Task: estimate the r2SCAN result for cubic NiHg [#221].
Answer: net moment per formula unit 0.00 μB

Task: estimate the r2SCAN result for trigonal Ba$_2$AgAu$_6$ [#157].
Answer: net moment per formula unit 0.00 μB

Q: What does r2SCAN give for rhombohedral Mn$_2$GaB$_6$ [#166] (remark: another spin order may be lower)?
A: The net moment per formula unit is 7.12 μB.

Q: What does PBEsol give for orthorhombic Mn$_2$Fe$_2$PdPt$_5$Ni$_6$ [#42] (remark: another spin order may be lower)?
A: The net moment per formula unit is 18.84 μB.